DFT results

* elpasolite K₂NaLuF₆: r2SCAN dE_g/dP 46.0 meV/GPa, calculated band gap volume deformation potential -2.02 eV, calculated slope of the minimum direct gap vs. ln(V/V0) -2.02 eV, K 44.0 GPa